DFT results

Calculations on Tl2MoI6 (space group R-3) with r2SCAN+U+rVV10 yield a total magnetic moment per formula unit of 2.00 μB.
Calculations on Nb₃Al₂O (space group P4₁32) with r2SCAN yield a net magnetic moment of 0.00 μB per formula unit.